Calculated properties

crystal	symmetry	system	method	remark	E_form [eV/atom]	experiment
FeSn1.5Zr0.5	I4/mcm	chemically disordered alloy	r²SCAN	-	0.0	-
monoclinic Cu1 Pd6 Te1	C2/m	-	r²SCAN	-	-0.2	-
WC-type ZrTe	-	-	r2SCAN+rVV10	-	-1.1	-
monoclinic I4 K2 Mo1 O14	C2/c	-	r²SCAN	-	-1.0	-
tetragonal Rh9 Ta2 Ti1	P4/mmm	-	r²SCAN	-	-0.7	-
cubic Ca6 Ge2 O1	Fm-3m	-	SevenNet-l3i5 (machine-learned potential)	-	-1.0	-
tetragonal Te1 Zr3	P4_2/n	-	r²SCAN	-	-0.6	-
trigonal C1 Zr2	P-3m1	-	r²SCAN	-	-0.7	-
trigonal Bi1 Cl6 K1 Mg1	P-31c	-	r2SCAN+rVV10	-	-1.8	-
monoclinic Cd2 Hg3 S1 Se1 Te3	Cm	-	LDA	doubtful: it includes the strain energy of another functional's geometry	-0.3	-
tetragonal Hf5 Ni3	P4/mmm	-	SevenNet-0 (machine-learned potential)	-	-0.4	-
hexagonal Gd1 Mg1 Pd1	P-62m	-	r²SCAN	-	-0.6	-
orthorhombic Si6 V2 W1	C222	-	MACE-MPA-0 (machine-learned potential)	-	-0.4	-
triclinic Cl3 Ir1 P1 S4 Sb1	P-1	-	r2SCAN+rVV10	-	-0.6	-
Co2Pd	I4/mmm	-	r²SCAN	-	0.0	-
monoclinic Ca1 F6 Mg2	C2/m	-	r²SCAN	-	-3.9	-
cubic As1 Cl6 Cu1 Fr2	Fm-3m	-	r2SCAN+rVV10	-	-1.4	-
rhombohedral Ba2 Bi2 Br2 Ca1 Sr1	R3m	-	r²SCAN	-	-1.7	-
tetragonal Cu4 Pd4 Pt1	I4/mmm	-	r2SCAN+rVV10	doubtful: it includes the strain energy of another functional's geometry	-0.1	-
tetragonal Au4 Ca1 Cu2	I4/mmm	-	r²SCAN	-	-0.3	-
Pt2Cu2P	Ccc2	-	r²SCAN	-	-0.3	-
BaWO2F4	P2/c	-	r²SCAN	-	-3.3	-
orthorhombic Ge1 Li2 Te3	Imm2	-	LDA	doubtful: it includes the strain energy of another functional's geometry	-0.5	-
monoclinic As2 Mn5 Pt1	P2_1/m	-	r2SCAN+rVV10	-	-0.3	-
cubic Mn3 Rh13	Im-3m	-	r²SCAN	-	-0.2	-
GdIn3Ga8F36	P-3m1	-	PBE0	-	-2.9	-
monoclinic C15H14BrN3O4	P2_1	-	r2SCAN+rVV10	-	-0.2	-
orthorhombic Bi2 U1	Pnma	-	MACE-MPA-0 (machine-learned potential)	-	0.1	Bi2 U1 (P4/nmm): formation enthalpy = -0.354 eV/atom (298 K)
tetragonal Ge1 O4 Ti1	I-4m2	-	SCAN	doubtful: it includes the strain energy of another functional's geometry	-2.6	-
Ag2ZnSnS3Te	Cm	Cm order with 67% unlike pairs	r²SCAN	-	-0.4	-
trigonal Pt1 S1 Te1	P3m1	-	RPA@r2SCAN	-	-0.4	-
monoclinic Cd1 Pb2 Sn1 Te4	P2/m	-	PBEsol	-	-0.3	-